According to r²SCAN, Cs2F8Zn3 (C2/m) has an atomic volume of 17.6 Å³ per atom.